{"compound": "NiGaO3", "space_group": "P-1", "method": "r2SCAN+U", "cell volume [Å³]": 94.40, "number of formula units Z": 2}